First-principles data

We ran HSE06+BSE on thortveitite-type yttrium pyrosilicate and found that its lowest direct exciton binding energy is 0.801 eV and its refractive index n at 589 nm with electron-hole interaction is 1.764. In the lab, Y2Si2O7 (phase not stated) shows a refractive index of 1.738 (at 589 nm, middle principal value).
We ran r²SCAN on Li11Nb12O36 [No. 1] and found that its mass per unit volume is 4.60 g/cm³, its formation energy with respect to competing phases is 29 meV/atom and its cohesive energy is 6.09 eV per atom.